Formula	Symmetry	Method	Remark	CBM effective mass [m₀]
Rb2CdP2O6	R-3m, #166	DFT (r2SCAN)	-	0.49
LiAcBe2H8	P-3, #147	DFT (r2SCAN)	-	1.20
Ir2Cd3H12	P1, #1	DFT (r2SCAN)	-	0.79
MgSn2O3	Pnma, #62	DFT (r2SCAN)	-	0.39
Sr3MnTi2O9	P-3m1, #164	r²SCAN+U	-	1.40
Cu2ZnSiS2Se2	P1, #1	AM05	-	0.16
C13H17BrO3	P21, #4	r²SCAN+rVV10	-	13.00
MgZn2S2Se	P3m1, #156	hybrid DFT (HSE06)	-	0.19
Rb2PdF3Cl	Amm2, #38	WC	doubtful	2.28
LaYAl2O6	P-3m1, #164	DFT (r2SCAN)	-	0.41
Ba6MgZnSe8	R32	DFT-PBEsol	-	0.80
Zn2LaBiO6	R-3, #148	hybrid DFT (HSE06)	-	0.45
EuBeH4	Pnma, #62	DFT (r2SCAN)	-	1.10
Lu2Cu2SrPbS6	Amm2	r²SCAN+SOC	-	1.30
NaGeSb	P3m1, #156	hybrid DFT (HSE06)	-	0.20
Cd3Zn3Se5Te	P3m1, #156	hybrid DFT (HSE06)	-	0.12